{"compound": "dilithium chromate", "space_group": "Cmcm", "method": "PET-OMAD-S (machine-learned potential)", "unit cell volume [Å³]": 297.7, "number of formula units Z": 4}
{"compound": "Mg2Cu4Al3", "space_group": "Cmce", "method": "DFT (r2SCAN)", "unit cell volume (Z = 4) [Å³]": 541.1}
{"compound": "Sr₄MnCuO₆", "space_group": "C2/m", "method": "r²SCAN+rVV10", "unit cell volume (Z = 2) [Å³]": 346.3}
{"compound": "TlScS₂", "space_group": "R3̄m", "method": "DFT (r2SCAN)", "unit cell volume (hexagonal axes) [Å³]": 279.2, "number of formula units Z": 3}
{"compound": "MgPb₂SSe₂", "space_group": "Cmc2₁", "method": "PET-OMat-S (machine-learned potential)", "unit cell volume [Å³]": 679.1, "number of formula units Z": 4}
{"compound": "GaAlAsSb", "space_group": "Pmm2", "method": "DFT-PBEsol", "unit cell volume [Å³]": 103.2, "number of atoms in the cell": 4}
{"compound": "triclinic perovskite bismuth nickel oxide", "method": "r²SCAN+U", "unit cell volume (Z = 4) [Å³]": 236.6}
{"compound": "Nd₂GdAuO₆", "space_group": "P1̄", "method": "DFT (r2SCAN)", "unit cell volume [Å³]": 148.3, "number of formula units Z": 1}
{"compound": "ScTi₂InC", "space_group": "P4/mmm", "method": "rev-vdW-DF2", "unit cell volume [Å³]": 80.62, "number of atoms in the cell": 5}
{"compound": "Na₃NiCr₃S₈", "space_group": "R3̄m", "method": "DFT (r2SCAN)", "unit cell volume (hexagonal axes, 45 atoms) [Å³]": 833.4}
{"compound": "AgSc₄AlSe₈", "space_group": "P4̄2m", "method": "MACE-MPA-0+D3(BJ) (machine-learned potential)", "unit cell volume [Å³]": 382.3, "number of formula units Z": 1}
{"compound": "europium diselenide", "space_group": "I4/mcm", "method": "r²SCAN0", "unit cell volume (Z = 4) [Å³]": 323.6, "volume per atom [Å³]": 26.97}
{"compound": "B2 AuZn", "space_group": "Pm3̄m", "method": "rVV10", "unit cell volume [Å³]": 33.14, "number of formula units Z": 1}
{"compound": "Sn₄Ge₇Pb", "space_group": "P3m1", "method": "GFN1-xTB (tight binding)", "unit cell volume (12 atoms) [Å³]": 339.6}
{"compound": "Hf₂AlSi₂", "space_group": "Immm", "method": "r²SCAN+rVV10+SOC", "unit cell volume (10 atoms) [Å³]": 164.6}
{"compound": "MgSnZn₄O₆", "space_group": "Cm", "method": "DFT-PBE", "unit cell volume [Å³]": 318.4, "number of formula units Z": 2, "volume per atom [Å³]": 13.27}
{"compound": "Pb2SnTiO6", "space_group": "Fm-3m", "method": "DFT-PBEsol", "unit cell volume [Å³]": 511.3, "number of atoms in the cell": 40}
{"compound": "Ca₂SeBr₂", "space_group": "P3̄m1", "method": "HSE06+D3", "unit cell volume [Å³]": 142.4, "number of atoms in the cell": 5}
{"compound": "InTlF₆", "space_group": "P3̄", "method": "hybrid DFT (HSE06)", "unit cell volume [Å³]": 398.1, "number of atoms in the cell": 24}
{"compound": "HfMo3Ga2C2", "space_group": "P3m1", "method": "DFT (r2SCAN)", "unit cell volume (Z = 1) [Å³]": 111.0, "volume per atom [Å³]": 13.87}
{"compound": "VNb₂CN₂", "space_group": "P6̄m2", "method": "DFT-PBEsol", "unit cell volume [Å³]": 60.77, "number of formula units Z": 1}
{"compound": "magnesium aluminium oxide", "space_group": "Imma", "method": "rigid-ion Morse (force field)", "unit cell volume (Z = 4) [Å³]": 255.3}
{"compound": "elemental barium", "space_group": "Im3̄m", "method": "SCAN", "unit cell volume [Å³]": 129.5, "number of atoms in the cell": 2}
{"compound": "Pt₂B", "space_group": "Pnnm", "method": "DFT-PBEsol", "unit cell volume (6 atoms) [Å³]": 77.23}
{"compound": "Cs₂AgIrCl₆", "space_group": "Fm3̄m", "method": "DFT-PBEsol", "unit cell volume (Z = 4) [Å³]": 1013}
{"compound": "InGaPAs", "space_group": "P3m1", "method": "r²SCAN+D3(BJ)", "unit cell volume [Å³]": 95.91, "number of atoms in the cell": 4, "volume per atom [Å³]": 23.98}
{"compound": "nickel(II) stannate", "space_group": "R3̄", "method": "r²SCAN+U", "unit cell volume (hexagonal axes, 30 atoms) [Å³]": 334.8, "volume per atom [Å³]": 11.16}
{"compound": "Cs₅KP₂", "space_group": "P6̄m2", "method": "DFT (r2SCAN)", "unit cell volume (8 atoms) [Å³]": 354.2}
{"compound": "SnSi₃", "space_group": "P4̄m2", "method": "GFN1-xTB (tight binding)", "unit cell volume (4 atoms) [Å³]": 96.45, "volume per atom [Å³]": 24.11}
{"compound": "YLu₂Sc₃Pd₆", "space_group": "Immm", "method": "hybrid DFT (HSE06)", "unit cell volume (Z = 2) [Å³]": 466.0}
{"compound": "NdPt₂Ge₂", "space_group": "I4/mmm", "method": "MACE-MPA-0 (machine-learned potential)", "unit cell volume (Z = 2) [Å³]": 191.6}
{"compound": "hafnium(IV) carbide", "space_group": "Immm", "method": "DFT-PBEsol", "unit cell volume (4 atoms) [Å³]": 48.83}